Ir3Ti5 (P6_3/mcm, no. 193) / r²SCAN / net magnetic moment: 0.58 μB/formula unit
ErNb4Se8 (P6_3/mmc, no. 194) / r2SCAN+rVV10 (remark: 4f moments left out; the magnetic order is undecided) / net magnetic moment: 0.51 μB/formula unit
Ga5RuO4 (P2/m) / r²SCAN / net magnetic moment: 0.00 μB/formula unit
NaHS (P21/m) / r²SCAN / net magnetic moment: 0.00 μB/formula unit